Simulation summary

| crystal | space group | method | result |
|---|---|---|---|
| orthorhombic sodium platinum selenide Na2PtSe2 | #36 | HSE06+D3 | unit-cell volume 415.4 Å³; number of formula units Z 4; volume per atom 20.77 Å³ |
| orthorhombic titanium chromium germanide TiCrGe | #62 | DFT-r2SCAN | unit-cell volume 182.3 Å³; number of atoms in the cell 12 |